NpOSe in P4/nmm by PBEsol+SOC (remark: doubtful) → N(E) within ~0.2 eV of EF 1.490 states/eV per atom
AgSe2Y in P2_12_12_1 by r²SCAN → E_above_hull 10 meV atom⁻¹, cohesive energy of the solid 4.44 eV per atom, calculated density 5.91 g cm⁻³ [experimental value: density 5.79 g/cm³ (orthorhombic, AgErSe2 type, X-ray density)]